[r2SCAN+SOC] Au2O(SeO3)2 (Pba2), electrons: Seebeck coefficient (1e+18 cm⁻³ doping, 300 K) = -513 μV/K, Seebeck coefficient (1e+19 cm⁻³ doping, 300 K) = -317 μV/K, Seebeck coefficient (1e+20 cm⁻³ doping, 300 K) = -141 μV/K, Seebeck coefficient (1e+21 cm⁻³ doping, 300 K) = -44 μV/K
[r2SCAN+SOC] vacancy-ordered double perovskite Rb2TeBr6 (Fm-3m), holes: Seebeck coefficient (1e+18 cm⁻³ doping, 300 K) = 696 μV/K, Seebeck coefficient (1e+19 cm⁻³ doping, 300 K) = 498 μV/K, Seebeck coefficient (1e+20 cm⁻³ doping, 300 K) = 298 μV/K, Seebeck coefficient (1e+21 cm⁻³ doping, 300 K) = 95 μV/K
[r2SCAN+SOC] CuIn4SbS8 (#160), electrons (remark: The undoped crystal's own electrons and holes change the coefficient by 10 μV/K or more up to 10¹⁹ per cm³ at 300 K, up to 10¹⁹ at 600 K and up to 10²⁰ at 900 K, and the second set's often at heavier doping and lower temperature too. Those values hang on the gap, and on giving electrons and holes the same relaxation time. r2SCAN usually makes a gap too narrow. HSE06 gives these bands a gap of 0.36 eV): Seebeck coefficient (1e+18 cm⁻³ doping, 300 K) = -40 μV/K, Seebeck coefficient (1e+19 cm⁻³ doping, 300 K) = -77 μV/K, Seebeck coefficient (1e+20 cm⁻³ doping, 300 K) = -33 μV/K
[HSE06+SOC] stibnite (diantimony trisulfide), holes: Seebeck coefficient (1e+18 cm⁻³ doping, 300 K) = 474 μV/K, Seebeck coefficient (1e+19 cm⁻³ doping, 300 K) = 285 μV/K, Seebeck coefficient (1e+20 cm⁻³ doping, 300 K) = 150 μV/K, Seebeck coefficient (1e+21 cm⁻³ doping, 300 K) = 64 μV/K
[HSE06+SOC] AgZn2AlS4 (#121), electrons: Seebeck coefficient (1e+18 cm⁻³ doping, 300 K) = -300 μV/K, Seebeck coefficient (1e+19 cm⁻³ doping, 300 K) = -126 μV/K, Seebeck coefficient (1e+20 cm⁻³ doping, 300 K) = -33 μV/K
[r2SCAN+SOC] ammonium aluminium carbonate hydroxide (#62), holes (remark: The holes are so heavy that they may hop rather than move in bands, which the calculation assumes): Seebeck coefficient (1e+18 cm⁻³ doping, 300 K) = 699 μV/K, Seebeck coefficient (1e+19 cm⁻³ doping, 300 K) = 501 μV/K, Seebeck coefficient (1e+20 cm⁻³ doping, 300 K) = 305 μV/K, Seebeck coefficient (1e+21 cm⁻³ doping, 300 K) = 128 μV/K
[r2SCAN+SOC] La2BiCuS5 (Pnma), holes (remark: The undoped crystal's own electrons and holes change the coefficient by 10 μV/K or more up to 10¹⁸ per cm³ at 900 K, and the second set's often at heavier doping and lower temperature too. Those values hang on the gap, and on giving electrons and holes the same relaxation time. r2SCAN usually makes a gap too narrow. HSE06 gives these bands a gap of 1.56 eV): Seebeck coefficient (1e+18 cm⁻³ doping, 300 K) = 550 μV/K, Seebeck coefficient (1e+19 cm⁻³ doping, 300 K) = 356 μV/K, Seebeck coefficient (1e+20 cm⁻³ doping, 300 K) = 194 μV/K, Seebeck coefficient (1e+21 cm⁻³ doping, 300 K) = 110 μV/K
[HSE06+SOC] YSiF7 (#4), electrons (remark: The electrons are so heavy that they may hop rather than move in bands, which the calculation assumes): Seebeck coefficient (1e+18 cm⁻³ doping, 300 K) = -719 μV/K, Seebeck coefficient (1e+19 cm⁻³ doping, 300 K) = -521 μV/K, Seebeck coefficient (1e+20 cm⁻³ doping, 300 K) = -323 μV/K, Seebeck coefficient (1e+21 cm⁻³ doping, 300 K) = -132 μV/K
[HSE06+SOC] CaAuScSe3 (#11), electrons: Seebeck coefficient (1e+18 cm⁻³ doping, 300 K) = -313 μV/K, Seebeck coefficient (1e+19 cm⁻³ doping, 300 K) = -168 μV/K, Seebeck coefficient (1e+20 cm⁻³ doping, 300 K) = -59 μV/K
[r2SCAN+SOC] RuSbAs (Pmn21), electrons (remark: The undoped crystal's own electrons and holes change the coefficient by 10 μV/K or more up to 10¹⁹ per cm³ at 600 K and up to 10²⁰ at 900 K, and the second set's often at heavier doping and lower temperature too. Those values, of which some even have their sign reversed, hang on the gap, and on giving electrons and holes the same relaxation time. r2SCAN usually makes a gap too narrow. HSE06 gives these bands a gap of 0.72 eV): Seebeck coefficient (1e+18 cm⁻³ doping, 300 K) = -511 μV/K, Seebeck coefficient (1e+19 cm⁻³ doping, 300 K) = -319 μV/K, Seebeck coefficient (1e+20 cm⁻³ doping, 300 K) = -153 μV/K, Seebeck coefficient (1e+21 cm⁻³ doping, 300 K) = -48 μV/K
[r2SCAN+SOC] rock-salt yttrium(III) phosphide (#225), electrons (remark: The undoped crystal's own electrons and holes change the coefficient by 10 μV/K or more up to 10²⁰ per cm³ at 300 K, up to 10²⁰ at 600 K and up to 10²⁰ at 900 K, and the second set's often at heavier doping and lower temperature too. Those values hang on the overlap, and on giving electrons and holes the same relaxation time. r2SCAN can close a real gap. HSE06 gives these bands no gap): Seebeck coefficient (1e+18 cm⁻³ doping, 300 K) = -6 μV/K, Seebeck coefficient (1e+19 cm⁻³ doping, 300 K) = -6 μV/K, Seebeck coefficient (1e+20 cm⁻³ doping, 300 K) = -8 μV/K, Seebeck coefficient (1e+21 cm⁻³ doping, 300 K) = -18 μV/K
[HSE06+SOC] MgTiNi2Sb2 (I-42d), holes: Seebeck coefficient (1e+18 cm⁻³ doping, 300 K) = 439 μV/K, Seebeck coefficient (1e+19 cm⁻³ doping, 300 K) = 251 μV/K, Seebeck coefficient (1e+20 cm⁻³ doping, 300 K) = 117 μV/K, Seebeck coefficient (1e+21 cm⁻³ doping, 300 K) = 55 μV/K